Simulation summary

formula	space group	functional	result
Cu5Ge	C2/m	SevenNet-0 (machine-learned potential)	cell volume (12 atoms) 149.2 Å³
PbFe2Cl6	P-31m	DFT-r2SCAN	cell volume (Z = 1) 220.3 Å³
Si6P2S	Pmma	DFT-r2SCAN	cell volume (Z = 2) 418.3 Å³; volume per atom 23.24 Å³
CrMnSe₂	Pnnm	DFT-r2SCAN	cell volume (Z = 2) 155.5 Å³; volume per atom 19.44 Å³